DFT results

La2Ru3B5 in C2 was studied in r2SCAN (remark: metallic, and in good metals electrons carry most of the heat), where its bulk over shear modulus equals 2.25, its longitudinal sound speed equals 5.87 km/s, its transverse sound speed equals 3.10 km/s, its mean sound speed equals 3.47 km/s, its Debye temperature equals 424 K and its minimum lattice thermal conductivity equals 1.1 W/(m K).
the Nb-Pt-Cu compound Nb6PtCu in Pm-3 was studied in r2SCAN (remark: metallic, and in good metals electrons carry most of the heat), where its bulk over shear modulus equals 2.38, its longitudinal sound speed equals 5.55 km/s, its transverse sound speed equals 2.88 km/s, its mean sound speed equals 3.23 km/s, its Debye temperature equals 374 K and its minimum lattice thermal conductivity equals 0.95 W/(m K).
the strontium lanthanum telluride SrLa2Te4 in I-42d was studied in r²SCAN+rVV10, where its bulk over shear modulus equals 1.78, its longitudinal sound speed equals 3.67 km/s, its transverse sound speed equals 2.08 km/s, its mean sound speed equals 2.31 km/s, its Debye temperature equals 215 K and its minimum lattice thermal conductivity equals 0.42 W/(m K).
Within r²SCAN+rVV10, In2Se3 (indium sesquiselenide) in C2/m is found to have a bulk over shear modulus of 1.63, a longitudinal sound speed of 3.62 km/s, a transverse sound speed of 2.11 km/s, a mean sound speed of 2.34 km/s, a Debye temperature of 235 K and a minimum lattice thermal conductivity of 0.50 W/(m K).
Within r2SCAN, Sr2Rh5Ge4 in Fmmm (remark: metallic, and in good metals electrons carry most of the heat) is found to have a bulk over shear modulus of 2.13, a longitudinal sound speed of 4.88 km/s, a transverse sound speed of 2.62 km/s, a mean sound speed of 2.93 km/s, a Debye temperature of 327 K and a minimum lattice thermal conductivity of 0.79 W/(m K).
Within r2SCAN, the iron molybdenum sulfide FeMo2S4 in C2/c is found to have a bulk over shear modulus of 1.69, a longitudinal sound speed of 5.77 km/s, a transverse sound speed of 3.32 km/s, a mean sound speed of 3.69 km/s, a Debye temperature of 432 K and a minimum lattice thermal conductivity of 1.1 W/(m K).
Within r²SCAN+U, GeVO4 in Cmmm is found to have a bulk over shear modulus of 1.79, a longitudinal sound speed of 9.17 km/s, a transverse sound speed of 5.19 km/s, a mean sound speed of 5.77 km/s, a Debye temperature of 809 K and a minimum lattice thermal conductivity of 2.4 W/(m K).
Within r2SCAN, La2CoIr3As4 in P-4m2 (remark: metallic, and in good metals electrons carry most of the heat) is found to have a bulk over shear modulus of 2.53, a longitudinal sound speed of 4.52 km/s, a transverse sound speed of 2.30 km/s, a mean sound speed of 2.58 km/s, a Debye temperature of 290 K and a minimum lattice thermal conductivity of 0.72 W/(m K).
Within r2SCAN, the Mo-Ga-Al compound Mo2Ga4Al3 in C2/m (remark: metallic, and in good metals electrons carry most of the heat) is found to have a bulk over shear modulus of 2.18, a longitudinal sound speed of 5.80 km/s, a transverse sound speed of 3.10 km/s, a mean sound speed of 3.46 km/s, a Debye temperature of 418 K and a minimum lattice thermal conductivity of 1.1 W/(m K).
La2Cu4ZnGa3 in P-4m2 was studied in r2SCAN (remark: metallic, and in good metals electrons carry most of the heat), where its bulk over shear modulus equals 3.29, its longitudinal sound speed equals 4.17 km/s, its transverse sound speed equals 1.94 km/s, its mean sound speed equals 2.18 km/s, its Debye temperature equals 247 K and its minimum lattice thermal conductivity equals 0.65 W/(m K).
Sc2AuC in P63/mmc was studied in r2SCAN (remark: metallic, and in good metals electrons carry most of the heat), where its bulk over shear modulus equals 2.50, its longitudinal sound speed equals 4.82 km/s, its transverse sound speed equals 2.46 km/s, its mean sound speed equals 2.76 km/s, its Debye temperature equals 321 K and its minimum lattice thermal conductivity equals 0.83 W/(m K).
Within r²SCAN+rVV10, AgInSeS in Cc is found to have a bulk over shear modulus of 3.99, a longitudinal sound speed of 3.59 km/s, a transverse sound speed of 1.56 km/s, a mean sound speed of 1.76 km/s, a Debye temperature of 177 K and a minimum lattice thermal conductivity of 0.43 W/(m K).